First-principles data

C15H10O2 (space group P-1) was studied in r2SCAN+rVV10 shifted to the HSE06 gap, where its refractive index at 589 nm at 40° to the c axis equals 1.60, its refractive index at 589 nm for light polarized at 31° to a equals 2.03 and its refractive index at 589 nm at 54° to the c axis equals 2.35.
Zn2Cu4Ge (space group Cmmm) was studied in r2SCAN meta-GGA, where its plasma frequency ω_p equals 7.03 eV, its √⟨v_F²⟩ equals 9.10 ×10⁵ m/s, its electrical resistivity times electron MFP equals 9.76 ×10⁻¹⁶ Ω m², its ω_p,min equals 6.86 eV, its largest principal value of ω_p equals 7.13 eV and its product of resistivity and electron mean free path along the most favourable axis equals 9.13 ×10⁻¹⁶ Ω m².
Within r2SCAN meta-GGA, MgAl2TeS6 (space group C2/c) (at 600 K) is found to have a wavenumber below which modes carry 50% of the heat in a polycrystal with 100 nm grains of 49 cm^-1 and a wavenumber below which modes carry 90% of the heat in a polycrystal with 100 nm grains of 214 cm^-1.
Within r2SCAN meta-GGA, SnMnS2 (space group R-3m) is found to have a DOS at the Fermi level (SOC included) of 0.45 per eV per atom.
a Sn5In(010) slab (space group Cmmm) (21.6 Å thick) was studied in r2SCAN meta-GGA (remark: doubtful), where its electronic DOS in a window of about ±0.2 eV centered on the Fermi energy equals 0.581 states/eV per atom.
Within HSE06+SOC, free carriers (electrons) in ordered AgGe0.5Si0.5Te2 (space group Fmm2) is found to have a maximum PF/τ at 300 K with a Seebeck coefficient of at least 100 μV/K in magnitude of 2.2 ×10¹⁰ W/(m K² s).
IrZrBa (space group P4/nmm) was studied in r2SCAN meta-GGA, where its Bader partial charge averaged over Ba sites equals 1.04 e, its Bader partial charge averaged over Zr sites equals 1.41 e and its Bader partial charge averaged over Ir sites equals -2.45 e.
Within r2SCAN meta-GGA, the (111) surface of Pt2PdAl (space group Fmmm) (ending in Pt over PtAl) is found to have a workfunction of 5.0 eV.
Within r2SCAN+rVV10 shifted to the HSE06 gap, Na2PoO6H4 (space group C2/c) is found to have a zero-frequency electronic refractive index of 1.76, an ε_∞ of 3.10, an index of refraction at 589 nm of 1.81, a static electronic birefringence of 0.048, a birefringence (λ = 589 nm) of 0.056 and a reciprocal dispersive power of 20.
Within SevenNet-l3i5 (machine-learned potential), Al substituting for Si in IrPtSi4 (space group Fddd) (1 in 16) (remark: doubtful: it relaxed to a cell whose proportions differ from the given one's by over 8%) is found to have a ΔE_sub of -0.8 eV.
KRb2AsBr6 (space group Fm-3m) was studied in r2SCAN+rVV10, where its closest As–Br contact distance equals 2.63 Å, its closest K–Br contact distance equals 3.03 Å and its closest Rb–Br contact distance equals 4.00 Å.
C13H18ClNO2S (space group P-1) was studied in r2SCAN+rVV10, where its mean C Bader volume equals 9.5 Å³, its mean H Bader volume equals 6.3 Å³, its mean O Bader volume equals 17.9 Å³, its mean N Bader volume equals 13.0 Å³, its mean S Bader volume equals 5.6 Å³ and its mean Cl Bader volume equals 28.7 Å³.
Within r2SCAN+U+rVV10, TlPb2MnCl8 (space group P2/m) is found to have a distance to the convex hull of 102 meV/atom, a ρ_calc of 4.65 g/cc and a formation energy with SOC of -1.184 eV per atom.
Within r2SCAN meta-GGA, Mg2Si5N8 (space group Cc) (remark: signs depend on the cell's orientation) is found to have a linear electro-optic coefficient r53 of -0.30 pm/V, a linear electro-optic coefficient r33 of 0.25 pm/V, a linear electro-optic coefficient r11 of 0.24 pm/V, a linear electro-optic coefficient r21 of 0.20 pm/V, a linear electro-optic coefficient r13 of -0.15 pm/V and a linear electro-optic coefficient r51 of -0.14 pm/V.
IrRuBaB2 (space group I-4m2) was studied in r2SCAN meta-GGA (remark: metallic, and in good metals electrons carry most of the heat), where its bulk/shear modulus ratio equals 2.08, its longitudinal sound velocity equals 4.36 km s⁻¹, its transverse speed of sound equals 2.36 km s⁻¹, its average sound velocity equals 2.63 km s⁻¹, its θ_Debye equals 299 K and its κ_min equals 0.74 W/mK.
Pd4Ti (space group I4/m) was studied in r2SCAN meta-GGA, where its N_3d(E_F) of Ti in states/(eV·Ti atom) equals 2.06 and its N_4d(E_F) of Pd in states/(eV·Pd atom) equals 0.47.